Calculated properties

When a missing fluorine atom (v_F) in PNF₂ (Cmc2₁, orthorhombic) is calculated with hybrid DFT (HSE06) (remark: further charges may be stable), the transition level above valence band (+1/0) is 2.10 eV, the transition level below conduction band (+1/0) is 5.56 eV, the transition level above valence band (0/-1) is 3.98 eV and the transition level below conduction band (0/-1) is 3.68 eV.

When HfLi₂Br₆ (P-31m, trigonal) is calculated with rev-vdW-DF2, the hole mass (harmonic mean over directions) is 0.930 m_e, the shear modulus (Hill average) is 9.70 GPa, the Young's modulus (Hill average) is 24.20 GPa, the elastic constant C11 is 42.83 GPa and the elastic constant C12 is 11.53 GPa.

We ran DFT (r2SCAN) on ordered YTe₁.₂₅Se₀.₇₅ (Fmm2, orthorhombic) and found that its density is 6.333 g/cm³, its mean distance to the nearest neighbour is 3.105 Å, its lattice constant a is 8.575 Å, its lattice constant b is 8.598 Å, its lattice constant c is 17.50 Å and its mean distance from Te to its 5 nearest neighbours is 3.125 Å.

We ran r2SCAN+rVV10 on C₂₈H₂₈CuN₂O₈ (P-1, triclinic) and found that its elastic constant (C45) is -1.5 GPa, its elastic constant (C46) is -0.5 GPa and its elastic constant (C56) is 1.9 GPa.

When holes in GaZr₂P₃O₁₂ (R-3c, rhombohedral) is calculated with r2SCAN+SOC (remark: The holes are so heavy that they may hop rather than move in bands, which the calculation assumes), the Seebeck coefficient at 900 K (doping 1e+18 per cm³) is 775 μV/K, the Seebeck coefficient at 900 K (doping 1e+19 per cm³) is 577 μV/K, the Seebeck coefficient at 900 K (doping 1e+20 per cm³) is 378 μV/K and the Seebeck coefficient at 900 K (doping 1e+21 per cm³) is 173 μV/K.

In the lab, undoped SiC (21R, R3m) shows a band gap of 2.86 eV (exciton energy gap, at 4.2 or 6 K). We ran r2SCAN+D3(BJ)-ATM on substitutional antimony on the silicon site (Sb_Si) (site 2 of 7) in 21R-silicon carbide (R3m, rhombohedral) (x_Sb = 14.3%) and found that its calculated widest gap near the Fermi level is 0.998 eV and its calculated gap between filled and empty levels is 0.000 eV.

We ran DFT (r2SCAN) on In₂Cu₂Au₇ (Immm, orthorhombic) (biaxial ε∥ = -1.5%, (001) plane) and found that its density of states within about 0.4 eV of the Fermi level is 0.297 states/eV per atom, its energy relative to the unstrained cell is 4.013 meV/atom and its mean in-plane stress, positive in tension is -2.119 GPa.

We ran DFT (r2SCAN) on ZnHf₄GeC₂ (P-6m2, hexagonal) and found that its mean Bader basin volume (Hf) is 13.6 Å³, its mean Bader basin volume (Zn) is 23.3 Å³, its mean Bader basin volume (Ge) is 23.1 Å³ and its mean Bader basin volume (C) is 13.9 Å³.